DFT results

crystal & symmetry & theory & bulk modulus [GPa] \\
\hline
TaNb3Ni2 & Fmm2 & DFT (r2SCAN) & 210 \\
Sc3ZnO & Pm-3m & DFT (r2SCAN) & 109 \\